Simulation summary

Rh2CoIn (Fm-3m); r2SCAN meta-GGA; density: 10.75 g/cm³; cohesive energy: 4.67 eV/atom; states at Fermi level: 1.351 per eV per atom
Th6Tl2C (Fm-3m); r2SCAN+rVV10; density: 12.10 g/cm³; cohesive energy: 5.77 eV/atom; states at Fermi level: 0.985 per eV per atom